DFT results

compound & space group & case & functional & remark & result & observed \\
\hline
Ag1 F6 Si1 & P$\bar{1}$ & - & DFT-r2SCAN & the magnetic order is undecided & max. atomic moment 0.62 Bohr magnetons; saturation magnetisation μ_0M_s 0.12 T & - \\
Ba2 S4 Ti1 & Pnma & - & r²SCAN+rVV10 & - & √⟨u_a²⟩ of S at 298 K 0.121 Å; b-axis RMS displacement of S at 298 K 0.146 Å; S c-axis RMS displacement at 298 K 0.148 Å & - \\
Al4 Ca2 Pt3 Zn1 & P$\bar{4}$m2 & - & DFT-r2SCAN & - & Bader volume averaged over Ca sites 13.6 Å3; Bader volume averaged over Pt sites 35.4 Å3; Bader volume averaged over Zn sites 19.9 Å3; Bader volume averaged over Al sites 8.5 Å3 & - \\
MgCo2V2O8 & C2/m & at 300 K & r²SCAN+U & - & median mean free path of heat-carrying phonons 35 nm; median group velocity of heat-carrying phonons 3.6 km/s; median τ$_{ph}$ (heat carriers) 8.8 ps & - \\
Al5P2Sb3 & I-4m2 & - & PET-MAD-S 1.6 (machine-learned potential) & - & lowest zone-center optical phonon frequency (negative if imaginary) 57.81 cm^-1; lattice thermal conductivity (κ$_{xx}$ + κ$_{yy}$ + κ$_{zz}$)/3 at 300 K 26.74 W/m-K; lattice contribution to the thermal conductivity normal to the c axis at 300 K 31.73 W/m-K; orientation-averaged phonon thermal conductivity at 300 K for isotopically pure material 27.26 W/m-K & - \\
Sc4NS3 & Cmmm & - & DFT-r2SCAN & metallic, and in good metals electrons carry most of the heat & κ$_{el}$ at 300 K from the Wiedemann–Franz relation 20 W/m-K; Pugh's ductility index (B/G) 1.45; speed of longitudinal sound waves 7.83 km/s; shear wave velocity 4.70 km/s; average speed of sound 5.20 km/s; Debye temperature θ$_{D}$ 612 K; glass limit of κ$_{lat}$ 1.5 W/m-K & - \\
Pd1 Se2 & Pnnm & - & DFT-r2SCAN & - & d$_{NN}$(Se–Se) 2.40 Å; Pd–Se nearest-neighbor distance 2.56 Å & - \\
La4 O8 Si1 & Pnma & O vacancy, 8d: 0.0, 0.51, 0.26 & DFT-HSE06 & - & charge-state transition level (-/2-) referenced to the VBM 5.53 eV; charge-state transition level (-/2-) under the CBM 0.17 eV & - \\
orthorhombic La$_{2}$CuO$_{4}$ & - & - & DFT-r2SCAN & - & calculated density 7.02 g/cm3; E$_{hull}$ (compound itself excluded from the hull) 32 meV/atom; density of states at the Fermi energy 0.15 per eV per atom & density 7.03 g/cm³ (single crystal, annealed in N2) \\
TlNpTaO6 & Imma & - & DFT-r2SCAN & - & hull distance 47 meV/atom; cohesive energy (E$_{coh}$) 6.18 eV per atom; calculated density 7.72 g/cm3; formation energy E$_{f}$ calculated with spin–orbit coupling (SOC) -2.694 eV per atom & - \\
Al2 Ge1 O5 & Cmcm & - & DFT-r2SCAN & - & √⟨u_a²⟩ of O at 298 K 0.077 Å; b-axis RMS displacement of O at 298 K 0.066 Å; O c-axis RMS displacement at 298 K 0.073 Å & - \\
AuPO4 & C2/c & (001) surface, ending in half a plane of Au over O, from the bulk band edges & DFT-r2SCAN & - & surface ionization energy 7.00 eV & - \\
C2 In1 Zn1 Zr4 & P$\bar{6}$m2 & substitutional Au impurity at the Zn site, 1 in every 4 substituted & HISS & - & density of states within about 0.4 eV of the Fermi energy 0.400 states/eV per atom & - \\
Rh1 Sc2 Zn1 & Pmma & - & DFT-r2SCAN & - & Sc 3d PDOS at E$_{F}$ (states/eV/Sc atom) 0.63; Rh 4d PDOS at E$_{F}$ (states/eV/Rh atom) 0.29; Zn 3d PDOS at E$_{F}$ (states/eV/Zn atom) 0.016 & - \\
Al2 Cr1 Ge1 & I4/mmm & - & DFT-r2SCAN & - & density of states within about 0.4 eV of the Fermi energy 0.388 states/eV per atom; largest local magnetic moment (spin contribution) 2.604 Bohr magnetons & - \\
Cr1 Cu1 S3 Sr1 & P2$_{1}$/m & - & DFT-r2SCAN & - & 44 component of the elastic stiffness tensor in Voigt notation 40.1 GPa; 55 component of the elastic stiffness tensor in Voigt notation 34.2 GPa; 66 component of the elastic stiffness tensor in Voigt notation 54.0 GPa; 15 component of the elastic stiffness tensor in Voigt notation -12.8 GPa; 25 component of the elastic stiffness tensor in Voigt notation -3.1 GPa; 35 component of the elastic stiffness tensor in Voigt notation 10.1 GPa & - \\
O7 Sr2 Ta2 & Cmcm & sheared by +3.38% between the [100] and [001] axes & evGW0@r²SCAN & - & calculated min. direct gap 4.994 eV & unstrained O7 Sr2 Ta2 (Cmcm): band gap 4.6 eV (powder) \\
RbNdHgTe3 & Cmcm & - & r²SCAN+rVV10 & - & atomic volume 36.0 Å³/atom & - \\
Ir1 Ru1 & P4/nmm & - & DFT-PBEsol & - & bulk resistivity at room temperature 7.3 μΩ cm & - \\
CdPoI & C2/m & - & r²SCAN+rVV10 shifted to the HSE06 gap & - & n (λ = 589 nm, E at 40° to c) 2.78; refractive index at 589 nm for light polarized along b 2.88; index of refraction at 589 nm along a principal axis tilted 45° from a 3.52 & - \\
Ca1 In1 Mg1 & I4/mmm & neutral H in an interstitial position, relative to the pure elements, supercell of 30 atoms & DFT-r2SCAN & - & defect formation energy -0.25 eV & - \\
Ca2AgAl & P21/m & - & DFT-r2SCAN & - & free-carrier plasma energy without interband screening 3.85 eV; minimum Drude plasma frequency over polarization directions 2.40 eV; lowest plasmon frequency 3.78 eV; above-plasmon transparency window width 0.00 eV; −ε′/ε″ (633 nm) 1.1; solar-weighted absorptance of an optically thick sample 28 % & - \\
Cr2 Mo1 O6 V1 & R3 & - & r²SCAN+U shifted to the HSE06 gap & - & calculated blueshift of the absorption onset from the bandgap 0.09 eV; threshold energy for direct absorption of 10 per micrometer 3.47 eV; absorption coefficient at 589 nm from direct transitions 0.00 per μm; maximum theoretical PV efficiency for a 0.5-micrometer-thick absorber (direct absorption only) 12.5 % & - \\
I4/mcm CoSn2(101) on P-3m1 AgScSe2(10-10) & - & - & r²SCAN+rVV10 & - & shortest interfacial contact distance 2.40 Å; interfacial dipole -0.43 eV & - \\